- AgMgInF₆ (space group #102), electron carriers: HSE06 with spin–orbit coupling maximum PF/τ at 300 K 3.0 ×10¹⁰ W/(m K² s), maximum PF/τ at 600 K 8.5 ×10¹⁰ W/(m K² s), maximum PF/τ at 900 K 16 ×10¹⁰ W/(m K² s)